DFT results

PET-OMat-S (machine-learned potential) predicts that Si3GeO8 (Pmmm) has a cell volume V (12 atoms) of 101.5 Å³.
rev-vdW-DF2 gives WN2H2 (P-3m1) a conventional cell volume of 42.30 Å³ and a number of formula units Z of 1.